When ordered KSn2Se0.5S3.5 (P1, No. 1) (+1% biaxial strain in the (010) plane) is calculated with r²SCAN, the volume is 30.8 Å³ per atom.